First-principles data

NbV3W2 in Cmmm | r2SCAN meta-GGA | electrons per atom (filled shells, Nb 4d): 4.4 | band centre from the Fermi level (filled shells, Nb 4d): -1.87 eV | electrons per atom (filled shells, V 3d): 3.9 | band centre from the Fermi level (filled shells, V 3d): -1.48 eV | electrons per atom (filled shells, W 5d): 5.0 | band centre from the Fermi level (filled shells, W 5d): -2.15 eV
Mg3CuAu4 in P4/mmm, #123 | r2SCAN meta-GGA | electrons per atom (filled shells, Cu 3d): 9.8 | band centre from the Fermi level (filled shells, Cu 3d): -2.49 eV | electrons per atom (filled shells, Au 5d): 9.8 | band centre from the Fermi level (filled shells, Au 5d): -5.03 eV